Task: estimate the r2SCAN meta-GGA result for CoMoGe (Pnma).
Answer: density of states within about 0.4 eV of the Fermi level 0.837 states/eV per atom